Computed values

## alpha-quartz SiO2 in P3221, Zr on Si's site next to interstitial Na
HSE06 results
remark: shallow levels aren't counted
highest stable q: 1 e

## cubic BN, Si incorporated on the B sublattice adjacent to C incorporated on the N sublattice
HSE06 results
remark: shallow levels aren't counted
highest stable q: 1 e
lowest stable charge state q_min: 0 e

## beta-Si3N4, O incorporated on the N sublattice adjacent to Mg incorporated on the Si sublattice
HSE06 results
remark: shallow levels aren't counted
highest stable q: 1 e

## wurtzite GaN in P63mc, Al on Ga's site next to B on Ga's site
HSE06 results
remark: shallow levels aren't counted
highest stable q: 1 e
lowest stable charge state q_min: 0 e